Simulation summary

V4C3H in R-3m; r²SCAN; total magnetic moment: 0.00 μB per formula unit
VK<sub>2</sub>I<sub>5</sub>Br in I4mm, tetragonal; HSE06 (remark: another spin order may be lower); total magnetic moment: 1.00 μB per formula unit
MgPb<sub>2</sub>O<sub>2</sub>Cl<sub>2</sub> in I4/mmm, tetragonal; HSE06; total magnetic moment: 0.00 μB per formula unit
Mn2IrO4 in Cmmm; PBEsol (remark: another spin order may be lower); total magnetic moment: 8.78 μB per formula unit
CdHg<sub>4</sub>Mg<sub>6</sub> in Ibam, orthorhombic; r²SCAN; total magnetic moment: 0.00 μB per formula unit
VTiMnS<sub>4</sub> in Cm, monoclinic; HSE06 (remark: other calculations of this phase find no net moment); total magnetic moment: 3.01 μB per formula unit
Be<sub>2</sub>AuIr in Fm-3m, cubic; PBE; total magnetic moment: 0.00 μB per formula unit
Ti<sub>8</sub>Li<sub>2</sub>O<sub>17</sub> in C2/m, monoclinic; r2SCAN+rVV10; total magnetic moment: 0.00 μB per formula unit
Ga<sub>4</sub>Fe<sub>6</sub>Li in R-3m, rhombohedral; PBE (remark: another spin order may be lower); total magnetic moment: 11.87 μB per formula unit
MnMg<sub>4</sub>B<sub>10</sub> in P6/mmm, hexagonal; r²SCAN; total magnetic moment: 0.00 μB per formula unit
Bi<sub>2</sub>Ti<sub>2</sub>Na<sub>2</sub>O in I4/mmm, tetragonal; r²SCAN; total magnetic moment: 0.00 μB per formula unit
LiGeSbTe<sub>3</sub> in P2<sub>1</sub>/m, monoclinic; HSE06; total magnetic moment: 0.00 μB per formula unit
AlTaSi in Fdd2, orthorhombic; r2SCAN+rVV10; total magnetic moment: 0.00 μB per formula unit
Ni<sub>3</sub>Fe<sub>2</sub>V in P4/mmm, tetragonal; r²SCAN (remark: another spin order may be lower); total magnetic moment: 7.06 μB per formula unit
NbCrSnSrO<sub>6</sub> in F-43m, cubic; r2SCANh (remark: not the ground state); total magnetic moment: 3.0 μB per formula unit
Cu<sub>5</sub>O<sub>4</sub> in C2/m, monoclinic; r2SCAN+U; total magnetic moment: 0.00 μB per formula unit
Sb<sub>2</sub>CrO<sub>2</sub>Te<sub>3</sub> in I4/mmm, tetragonal; AM05 (remark: another spin order may be lower); total magnetic moment: 2.88 μB per formula unit
Mn<sub>3</sub>Rb<sub>5</sub>O<sub>6</sub> in I-42d, tetragonal; r²SCAN (remark: another spin order may be lower); total magnetic moment: 14.0 μB per formula unit
CrCuS<sub>2</sub> in P-3m1, trigonal; r²SCAN (remark: another spin order may be lower); total magnetic moment: 3.0 μB per formula unit
CsBH<sub>4</sub>S<sub>4</sub> in I-4, tetragonal; r²SCAN; total magnetic moment: 0.00 μB per formula unit
SbCo<sub>2</sub>GaO<sub>6</sub> in R3, rhombohedral; r²SCAN (remark: another spin order may be lower); total magnetic moment: 2.0 μB per formula unit
In<sub>8</sub>Ni<sub>7</sub>Nd<sub>4</sub> in Cmmm, orthorhombic; r²SCAN (remark: 4f moments left out); total magnetic moment: 0.00 μB per formula unit
PtTl<sub>2</sub>Cl<sub>4</sub> in P4/mmm, tetragonal; r2SCAN+rVV10; total magnetic moment: 0.00 μB per formula unit
V<sub>2</sub>GaLiO<sub>7</sub> in C2, monoclinic; PBE+U; total magnetic moment: 0.00 μB per formula unit